First-principles data

With r2SCAN meta-GGA, we obtain for SrMg$_{2}$P$_{2}$O$_{8}$ (space group P$\bar{3}$) (300 K) a frequency below which heat is carried in 100 nm grains (90%) of 273 cm-1.
With r2SCAN meta-GGA, we obtain for AgScW2O8 (space group C2/c) (at 300 K) a frequency below which heat is carried in 100 nm grains (50%) of 62 cm-1 and a frequency below which heat is carried in 100 nm grains (90%) of 326 cm-1.
With r2SCAN meta-GGA, we obtain for ScAgSi$_{2}$O$_{6}$ (space group C2/c) (600 K) a frequency below which heat is carried in 100 nm grains (50%) of 184 cm-1 and a frequency below which heat is carried in 100 nm grains (90%) of 661 cm-1.
Calculations on SiAs$_{4}$Se$_{8}$ (space group F$\bar{4}$3m) (300 K) with r2SCAN+rVV10 yield a frequency below which heat is carried in 100 nm grains (50%) of 31 cm-1 and a frequency below which heat is carried in 100 nm grains (90%) of 89 cm-1.